r²SCAN+rVV10 predicts that ZnIn4P4S (#160) has a closest Zn–P contact distance of 2.31 Å, a closest Zn–S contact distance of 2.49 Å, a closest In–S contact distance of 2.51 Å and a closest In–P contact distance of 2.52 Å.
r²SCAN+rVV10 predicts that BNH3F3 (#61) has a closest N–H contact distance of 1.02 Å and a closest B–F contact distance of 1.39 Å.
r²SCAN+U predicts that NaVCl3 (#15) has a closest V–Cl contact distance of 2.47 Å and a closest Na–Cl contact distance of 2.68 Å.
r2SCAN gives KHgPd2F8 (#2) a closest Pd–F contact distance of 1.92 Å, a closest Hg–F contact distance of 2.27 Å and a closest K–F contact distance of 2.61 Å.